FrKAt2 (space group R-3m)
functional: r2SCAN shifted to the HSE06 gap with spin–orbit coupling
photon energy hν at the 1 per micron onset of direct absorption: 2.96 eV
computed absorption threshold measured from the band-gap energy: 0.03 eV
photon energy hν at the 10 per micron onset of direct absorption: 4.29 eV
direct absorption coefficient at 589 nm: 0.00 per μm
ideal solar conversion efficiency of a 0.5 micron thick PV cell without phonon-assisted absorption: 4.9 %

NO$_2$PaSr (space group I4/mcm, tetragonal)
functional: r2SCAN shifted to the HSE06 gap with spin–orbit coupling
photon energy hν at the 1 per micron onset of direct absorption: 4.41 eV
computed absorption threshold measured from the band-gap energy: 1.18 eV
photon energy hν at the 10 per micron onset of direct absorption: 5.09 eV
direct absorption coefficient at 589 nm: 0.00 per μm
ideal solar conversion efficiency of a 0.5 micron thick PV cell without phonon-assisted absorption: 0.2 %

strontium tin vanadium oxide (SrSnVO$_5$) (space group C2/c, monoclinic)
functional: r2SCAN+U shifted to the HSE06 gap
photon energy hν at the 1 per micron onset of direct absorption: 2.86 eV
computed absorption threshold measured from the band-gap energy: 0.08 eV
photon energy hν at the 10 per micron onset of direct absorption: 3.59 eV
direct absorption coefficient at 589 nm: 0.00 per μm
ideal solar conversion efficiency of a 0.5 micron thick PV cell without phonon-assisted absorption: 4.5 %

potassium sodium neptunium oxide (KNa$_2$NpO$_5$) (space group Immm, orthorhombic)
functional: r2SCAN shifted to the HSE06 gap
photon energy hν at the 1 per micron onset of direct absorption: 4.22 eV
computed absorption threshold measured from the band-gap energy: 1.05 eV
photon energy hν at the 10 per micron onset of direct absorption: 4.27 eV
direct absorption coefficient at 589 nm: 0.00 per μm
ideal solar conversion efficiency of a 0.5 micron thick PV cell without phonon-assisted absorption: 0.2 %

C$_8$H$_{20}$N$_2$NiO$_6$ (space group P2$_1$/c, monoclinic)
functional: r2SCAN+rVV10 shifted to the HSE06 gap
photon energy hν at the 1 per micron onset of direct absorption: 6.94 eV
computed absorption threshold measured from the band-gap energy: 1.64 eV
photon energy hν at the 10 per micron onset of direct absorption: 7.21 eV
direct absorption coefficient at 589 nm: 0.00 per μm
ideal solar conversion efficiency of a 0.5 micron thick PV cell without phonon-assisted absorption: 0.0 %

C$_9$H$_7$Mo$_2$N$_7$O$_6$ (space group P-1, triclinic)
functional: r2SCAN+rVV10 shifted to the HSE06 gap
photon energy hν at the 1 per micron onset of direct absorption: 3.15 eV
computed absorption threshold measured from the band-gap energy: 0.16 eV
photon energy hν at the 10 per micron onset of direct absorption: 4.31 eV
direct absorption coefficient at 589 nm: 0.00 per μm
ideal solar conversion efficiency of a 0.5 micron thick PV cell without phonon-assisted absorption: 1.6 %

RbLiCu2Cl4 (space group I222)
functional: r2SCAN+rVV10 shifted to the HSE06 gap
photon energy hν at the 1 per micron onset of direct absorption: 4.81 eV
computed absorption threshold measured from the band-gap energy: 1.07 eV
photon energy hν at the 10 per micron onset of direct absorption: 5.07 eV
direct absorption coefficient at 589 nm: 0.00 per μm
ideal solar conversion efficiency of a 0.5 micron thick PV cell without phonon-assisted absorption: 0.0 %

Ba$_3$Cl$_2$Dy$_2$O$_5$ (space group I4/mmm, tetragonal)
functional: r2SCAN shifted to the HSE06 gap
remark: 4f levels left out
photon energy hν at the 1 per micron onset of direct absorption: 5.86 eV
computed absorption threshold measured from the band-gap energy: 0.78 eV
photon energy hν at the 10 per micron onset of direct absorption: 6.34 eV
direct absorption coefficient at 589 nm: 0.00 per μm
ideal solar conversion efficiency of a 0.5 micron thick PV cell without phonon-assisted absorption: 0.0 %